1. Li3ZnGa6 (space group R-3m): r2SCAN+rVV10 unit cell volume (hexagonal axes) 1026 Å³, number of atoms in the cell 60, volume per atom 17.10 Å³
2. Ni<sub>3</sub>Zn<sub>5</sub>O<sub>8</sub> (space group P3m1): PBE+U unit cell volume 196.8 Å³, number of atoms in the cell 16
3. HgS (space group R3m): r2SCAN unit cell volume (hexagonal axes, 18 atoms) 469.0 Å³
4. VS<sub>2</sub> (space group R3m): r2SCAN+D3(BJ) unit cell volume (hexagonal axes) 156.3 Å³, number of formula units Z 3, volume per atom 17.37 Å³
5. SnSbBr (space group P3m1): r2SCAN+rVV10 unit cell volume (Z = 1) 110.8 Å³, volume per atom 36.94 Å³
6. NbSe (space group C2/m): r2SCAN+rVV10 unit cell volume 1076 Å³, number of formula units Z 28
7. Na2ZnTiSe4 (space group I-4): r2SCAN+rVV10 unit cell volume (16 atoms) 431.2 Å³
8. Cd(XeF<sub>2</sub>)(BF<sub>4</sub>)<sub>2</sub> (space group P2<sub>1</sub>/c): r2SCAN+rVV10 unit cell volume (Z = 4) 761.6 Å³
9. AsNF<sub>2</sub> (space group Cmc2<sub>1</sub>): r2SCAN+D3(BJ) unit cell volume (Z = 4) 237.8 Å³, volume per atom 14.86 Å³
10. LaThBeSi<sub>3</sub> (space group Imm2): r2SCAN+rVV10 unit cell volume (Z = 2) 241.2 Å³
11. PbGe4 (space group R3m): PBEsol unit cell volume (hexagonal axes) 787.0 Å³, number of formula units Z 6
12. SrNiSi<sub>2</sub> (space group Cmcm): SevenNet-l3i5 (machine-learned potential) unit cell volume 296.0 Å³, number of atoms in the cell 16
13. Si<sub>4</sub>TeO<sub>11</sub> (space group R-3c): r2SCAN unit cell volume (hexagonal axes) 2404 Å³, number of atoms in the cell 192
14. BiSbCl (space group Cm): LDA unit cell volume (24 atoms) 709.4 Å³, volume per atom 29.56 Å³
15. Ti<sub>4</sub>NbN<sub>5</sub> (space group C2/m): PBEsol unit cell volume 191.1 Å³, number of formula units Z 2
16. Ba3CuAg (space group C2/m): r2SCAN+rVV10 unit cell volume (Z = 4) 822.0 Å³